First-principles data

| Formula | Symmetry | Method | Remark | Result |
|---|---|---|---|---|
| Sc3FePd2 | P4/mmm | r2SCAN meta-GGA | - | logarithmic derivative of the magnetic moment with respect to volume 1.70; incompressibility K 92.2 GPa |
| Hf₃NbZn₈ | No. 160 | r2SCAN meta-GGA | - | logarithmic derivative of the magnetic moment with respect to volume 0.86; incompressibility K 129 GPa |
| La₂Pd₃Sn₄Ti | No. 115 | r2SCAN meta-GGA | - | logarithmic derivative of the magnetic moment with respect to volume 5.25; incompressibility K 93.5 GPa |
| CoFe₃ | No. 12 | r2SCAN meta-GGA | - | logarithmic derivative of the magnetic moment with respect to volume 0.43 |
| IrTm | No. 221 | r2SCAN meta-GGA | 4f moments left out | logarithmic derivative of the magnetic moment with respect to volume 10.8 |
| Sc5Si4 | Pnma | r2SCAN meta-GGA | - | logarithmic derivative of the magnetic moment with respect to volume 1.36; incompressibility K 93.6 GPa |
| YCoNiGe2 | I-4m2 | r2SCAN meta-GGA | - | logarithmic derivative of the magnetic moment with respect to volume 1.15; incompressibility K 125 GPa |
| VZn₄Zr | No. 216 | r2SCAN meta-GGA | - | logarithmic derivative of the magnetic moment with respect to volume 1.13; incompressibility K 115 GPa |
| Fe₆Ga₂N | No. 123 | r2SCAN meta-GGA | - | logarithmic derivative of the magnetic moment with respect to volume 0.87; incompressibility K 161 GPa |
| CrMnV₆ | No. 38 | r2SCAN meta-GGA | - | logarithmic derivative of the magnetic moment with respect to volume 8.32; incompressibility K 97.0 GPa |
| CuGaTi | No. 194 | r2SCAN meta-GGA | - | logarithmic derivative of the magnetic moment with respect to volume 2.13; incompressibility K 133 GPa |
| NbTi₃Zn₈ | No. 156 | r2SCAN meta-GGA | - | logarithmic derivative of the magnetic moment with respect to volume 0.78; incompressibility K 126 GPa |
| Ca₂Ni₂O₅ | No. 55 | r²SCAN+U | - | logarithmic derivative of the magnetic moment with respect to volume 1.54; incompressibility K 121 GPa |
| La₃Mg₄Y | No. 123 | r2SCAN meta-GGA | - | logarithmic derivative of the magnetic moment with respect to volume 2.74; incompressibility K 36.1 GPa |
| CuMnTi₆ | No. 139 | r2SCAN meta-GGA | - | logarithmic derivative of the magnetic moment with respect to volume 13.3; incompressibility K 116 GPa |
| CoFeGe₄La₂ | No. 38 | r2SCAN meta-GGA | - | logarithmic derivative of the magnetic moment with respect to volume 0.88; incompressibility K 93.3 GPa |
| Nb₅S₈ | No. 149 | r²SCAN+rVV10 | - | logarithmic derivative of the magnetic moment with respect to volume 1.17; incompressibility K 77.0 GPa |
| B₂CaO₆Y | No. 148 | r2SCAN meta-GGA | - | logarithmic derivative of the magnetic moment with respect to volume 0.11; incompressibility K 97.8 GPa |
| MnIr6Ga5 | Immm | r2SCAN meta-GGA | - | logarithmic derivative of the magnetic moment with respect to volume 0.30; incompressibility K 243 GPa |
| Mn2Co2Ni2InAl | P-4m2 | r2SCAN meta-GGA | - | logarithmic derivative of the magnetic moment with respect to volume 0.43; incompressibility K 160 GPa |
| GeNY₃ | No. 63 | r2SCAN meta-GGA | - | logarithmic derivative of the magnetic moment with respect to volume -0.25; incompressibility K 93.6 GPa |
| CrSiV₆ | No. 200 | r2SCAN meta-GGA | - | logarithmic derivative of the magnetic moment with respect to volume 4.85; incompressibility K 186 GPa |
| B₂Ni₂Ta | No. 139 | r2SCAN meta-GGA | - | logarithmic derivative of the magnetic moment with respect to volume 3.25; incompressibility K 297 GPa |
| FeGaNi₆ | No. 123 | r2SCAN meta-GGA | - | logarithmic derivative of the magnetic moment with respect to volume 0.55; incompressibility K 206 GPa |